PET-OMat-S (machine-learned potential) run on vanadium monosulfide [Cm] finished: unit cell volume = 114.0 Å³, number of formula units Z = 4, volume per atom = 14.25 Å³
r²SCAN run on bcc gold finished: conventional cell volume = 35.13 Å³, number of atoms in the cell = 2
GGA-PBEsol run on Sr3Pd3Ga2Sn [Ima2] finished: unit-cell volume = 800.5 Å³, number of formula units Z = 4
BLYP run on Ga3PAsSb [Imm2] finished: unit cell volume = 315.4 Å³, number of atoms in the cell = 12, volume per atom = 26.28 Å³
r²SCAN run on Sc2RhSi2 [Immm] finished: unit-cell volume (10 atoms) = 168.3 Å³, volume per atom = 16.83 Å³
r²SCAN run on Tm2Rh3Ge5 [C2/c] finished: conventional cell volume (40 atoms) = 696.0 Å³
r²SCAN run on Hf8Zr8C12F9 [R3] finished: unit cell volume (hexagonal axes) = 1439 Å³, number of formula units Z = 3
r²SCAN+SOC run on Zr3HfAl8 [P3m1] finished: unit-cell volume = 209.4 Å³, number of atoms in the cell = 12, volume per atom = 17.45 Å³
r²SCAN run on HfRh2Al5 [I4/mmm] finished: unit cell volume = 244.8 Å³, number of atoms in the cell = 16
r²SCAN+rVV10 run on C15H10BrNO2 [Cc] finished: cell volume V = 1235 Å³, number of atoms in the cell = 116
GGA-PBE run on La3Mn4Si6 [P-3m1] finished: volume of the conventional unit cell (Z = 1) = 259.6 Å³
r²SCAN+rVV10 run on CaGaN [P4/nmm] finished: volume of the conventional unit cell (6 atoms) = 94.08 Å³
r²SCAN run on C49 titanium disilicide finished: unit cell volume (12 atoms) = 170.0 Å³
AFQMC run on RbH [Pm-3m] finished: conventional cell volume = 44.20 Å³, number of formula units Z = 1, volume per atom = 22.10 Å³
rSCAN run on Mg2CuGe [F-43m] finished: unit cell volume = 272.9 Å³, number of atoms in the cell = 16
LDA run on InGaAsSb [R3m] finished: unit cell volume (hexagonal axes) = 332.6 Å³, number of formula units Z = 3
CHGNet 0.3.0 (machine-learned potential) run on LiNbO3-type ZnPbO3 [R3c] finished: volume of the unit cell (hexagonal axes) = 385.9 Å³, number of atoms in the cell = 30
HSE run on LiCu2TaSeS3 [Ima2] finished: cell volume V = 770.0 Å³, number of atoms in the cell = 32
r²SCAN+rVV10 run on TaPt5 [Cmmm] finished: volume of the unit cell = 184.5 Å³, number of formula units Z = 2
r²SCAN run on Dy5Pd2Bi [I4/mcm] finished: volume of the conventional unit cell = 825.9 Å³, number of formula units Z = 4
GGA-PBEsol run on FeAsS [P21/c] finished: conventional cell volume (Z = 4) = 166.7 Å³
optB88-vdW run on ZrVTi2Si4 [Cmmm] finished: conventional cell volume = 247.7 Å³, number of atoms in the cell = 16
GGA-PBEsol run on HfO2 [P42/nmc] finished: volume of the unit cell = 65.36 Å³, number of atoms in the cell = 6, volume per atom = 10.89 Å³
PET-OMAD-S (machine-learned potential) run on wurtzite CuI [P63mc] finished: unit cell volume = 105.7 Å³, number of atoms in the cell = 4
PET-MAD-S 1.6 (machine-learned potential) run on TiWGe2Si2 [C2] finished: conventional cell volume (12 atoms) = 173.0 Å³, volume per atom = 14.42 Å³
GGA-PBEsol run on Ga2AlPAs2 [I-4m2] finished: unit-cell volume (12 atoms) = 262.4 Å³, volume per atom = 21.87 Å³
LDA run on NbRuCo2 [P4/mmm] finished: cell volume = 48.89 Å³, number of formula units Z = 1
r²SCANh run on Ra2AcBiO6 [C2/m] finished: unit cell volume (20 atoms) = 362.0 Å³
GGA-PBEsol run on Mn2FePtNi12 [Pmmm] finished: unit cell volume = 176.0 Å³, number of formula units Z = 1
r²SCAN+rVV10 run on germanium monosulfide [I41/acd] finished: unit-cell volume = 3461 Å³, number of atoms in the cell = 128, volume per atom = 27.04 Å³
r²SCAN run on Y5P4Se [Immm] finished: unit cell volume (20 atoms) = 461.6 Å³
r²SCAN+D4 run on HfTeSe [P21/m] finished: unit cell volume (Z = 2) = 175.5 Å³